Calculated properties

DFT-HSE06 run on BaAgSbSe3 (No. 11), (010) face, 10.6 Å film finished: E_vac − E_VBM = 4.8 eV
DFT-PBEsol run on tetragonal CsAuBr3 perovskite, (100) face, 3.8 Å film finished: E_vac − E_VBM = 5.7 eV
optPBE-vdW run on Cd4ZnSeTe4 (No. 119), (100) face, 4.5 Å film finished: E_vac − E_VBM = 5.5 eV
DFT-HSE06 run on SiAs4Se8 (No. 216), (311) face, outermost layer As, subsurface a half-occupied layer of Se and As, from the bulk band edges finished: E_vac − E_VBM = 5.3 eV